First-principles data

| compound | symmetry | theory | result |
|---|---|---|---|
| Ba4ClSbTe2 | I4/mmm | DFT-r2SCAN | volume of the unit cell (Z = 2) 680.7 Å³; volume per atom 42.55 Å³ |
| Br5CsIn4 | I4/m | DFT-PBEsol | volume of the unit cell (20 atoms) 733.2 Å³ |
| AgNbO3 | R3c | DFT-HSE06 | volume of the unit cell (hexagonal axes) 368.7 Å³; number of formula units Z 6 |
| beta-B4Gd2O9 | - | DFT-r2SCAN | volume of the unit cell (30 atoms) 283.8 Å³ |
| RuNi3Cu3Al | R3m | DFT-r2SCAN | volume of the unit cell (hexagonal axes) 278.8 Å³; number of atoms in the cell 24 |
| BeGa2SiAs4 | I-4 | DFT-r2SCAN | volume of the unit cell 331.5 Å³; number of atoms in the cell 16 |
| Au2Br6Ru | R-3 | rev-vdW-DF2 | volume of the unit cell (hexagonal axes, Z = 3) 688.0 Å³ |
| Fe16Si7Ta6 | Fm-3m | DFT-PBEsol | volume of the unit cell (Z = 4) 1361 Å³ |
| B2CoNi3 | Fmm2 | MACE-MPA-0 (machine-learned potential) | volume of the unit cell (24 atoms) 210.0 Å³ |
| K2La6Te7 | Fm-3m | r2SCAN+rVV10 | volume of the unit cell 2182 Å³; number of formula units Z 4 |
| Mg4PdRh | P4/mmm | DFT-r2SCAN | volume of the unit cell (6 atoms) 104.1 Å³ |
| Ca2MnO3 | Immm | r2SCAN+U | volume of the unit cell 153.4 Å³; number of atoms in the cell 12; volume per atom 12.78 Å³ |
| AlHfNi6 | P4/mmm | MACE-MPA-0 (machine-learned potential) | volume of the unit cell 97.06 Å³; number of formula units Z 1 |
| ZnPb3O4 | P4mm | PBE+D3(BJ) | volume of the unit cell 146.9 Å³; number of atoms in the cell 8 |
| I2NbO | C2 | optB86b-vdW | volume of the unit cell (16 atoms) 432.3 Å³; volume per atom 27.02 Å³ |
| GaTeTh | P4/nmm | r2SCAN+rVV10 | volume of the unit cell (6 atoms) 163.4 Å³ |